First-principles data

## titanium niobium germanide (Ti3Nb2Ge3) [P2_1/m, monoclinic]
r2SCAN results
magnetic moment: 0.00 μB per formula unit

## cesium palladium tungsten sulfide (Cs2Pd2WS4) [C222, orthorhombic]
r²SCAN+rVV10 results
magnetic moment per formula unit: 0.00 μB

## CdGeO3 [P-31c, trigonal]
HSE06 results
net moment per formula unit: 0.00 μB

## vanadium cobalt boride (V3Co20B6) [Fm-3m, cubic]
r2SCAN results
magnetic moment: 21.51 μB per formula unit

## barium ruthenium iron oxide (BaRuFeO6) [P312, trigonal]
HSE06 results
remark: doubtful
total magnetic moment per formula unit: 0.00 μB

## sodium gallium telluride (NaGaTe2) [I-42d, tetragonal]
HSEsol results
net magnetisation per formula unit: 0.00 Bohr magnetons

## NiBrI [R3m, rhombohedral]
PBE results
magnetic moment: 0.00 μB per formula unit

## barium beryllium oxide (BaBe3O4) [P-62c, hexagonal]
r2SCAN results
total spin moment per formula unit: 0.00 μB

## L21 GdAg2In
mBEEF results
remark: other calculations of this phase find no net moment
total spin moment per formula unit: 7.30 μB

## potassium sodium manganese oxide (K3NaMnO4) [C2/c, monoclinic]
PBE+U results
magnetic moment per formula unit: 0.00 μB

## BeGa2SnP4 [I-4]
r2SCAN results
magnetic moment: 0.00 μB/formula unit

## Ti3Fe3Sn2 intermetallic [P-6m2, hexagonal]
vdW-DF-C09 results
remark: another spin order may be lower
total spin moment: 4.55 μB per formula unit

## Hf2Fe2RhPdAl2 [P-4m2, tetragonal]
PBEsol results
total magnetic moment per formula unit: 0.33 μB

## copper gold bromide (CuAuBr4) [P31m, trigonal]
r²SCAN+D4 results
net magnetic moment: 0.00 μB/formula unit

## La4Yb3Rh4Te5 [R-3m]
PBE results
total magnetic moment: 0.00 μB/formula unit

## FeNb2S6 [C2/m]
r²SCAN+rVV10 results
remark: other calculations of this phase find no net moment
total magnetic moment: 2.47 μB/formula unit

## Sb2C6PF9 [Pm]
r²SCAN+rVV10 results
total spin moment per formula unit: 0.00 μB

## La3Ni2B2N3 [I4/mmm, tetragonal]
r2SCAN results
net moment per formula unit: 0.00 μB

## Ce3Ga3Ge2O10S3 [P-62c, hexagonal]
BLYP results
total magnetic moment: 3.00 μB/formula unit

## lithium titanium fluoride (LiTiF5) [P4/n, tetragonal]
r²SCAN+rVV10 results
net magnetic moment: 0.00 μB per formula unit

## FeGa3 intermetallic [P4_2/mnm, tetragonal]
r2SCAN results
total spin moment per formula unit: 0.00 μB

## TbPd5Sb [P4/mmm]
r2SCAN results
remark: 4f moments left out
total spin moment per formula unit: 0.00 μB

## AgFeO2 [Pna21]
PBE results
net magnetic moment: 0.00 μB/formula unit

## CoRh2 intermetallic [Fm-3m, cubic]
optB86b-vdW results
remark: another spin order may be lower
magnetic moment: 2.98 μB per formula unit

## AlPSe2S2 [C2]
HSE06 results
magnetic moment: 0.00 μB per formula unit

## CoIn3Sb3 [Fmm2]
PBEsol results
remark: another spin order may be lower
magnetic moment: 0.67 μB per formula unit

## Pt2NiAgCo8 [P2/m]
optB88-vdW results
remark: another spin order may be lower
magnetic moment per formula unit: 14.69 μB

## MgMnP2O7 [C2, monoclinic]
r²SCAN+U results
total spin moment: 0.00 μB/formula unit

## Ti3Co2Cu2Al [Pmm2]
PBEsol results
remark: another spin order may be lower
total magnetic moment: 0.63 μB/formula unit

## cerium zirconium nitride (Ce2ZrN3) [Immm, orthorhombic]
r2SCAN results
remark: the magnetic order is undecided
total spin moment: 1.0 μB per formula unit

## KTcN2 [P41212]
r²SCAN+rVV10 results
net moment per formula unit: 0.00 μB

## TiCo [Pm-3m]
PBEsol results
remark: doubtful
total spin moment: 0.74 μB/formula unit